Heusler Co₂VSi | phonons alone in PBEsol, with the spins held in order, at 300 K | phonon contribution to the electrical resistivity at 300 K: 64.56 μΩ-cm | phonon-limited electron mean free path at 300 K: 1.9 nm
inverse Heusler Fe₂NiSi | phonons alone in PBEsol, with the spins held in order, at 300 K | phonon contribution to the electrical resistivity at 300 K: 10.67 μΩ-cm | phonon-limited electron mean free path at 300 K: 10.6 nm
L21 HfMnRh₂ | phonons alone in PBEsol, with the spins held in order, at 300 K | phonon contribution to the electrical resistivity at 300 K: 9.50 μΩ-cm | phonon-limited electron mean free path at 300 K: 26.3 nm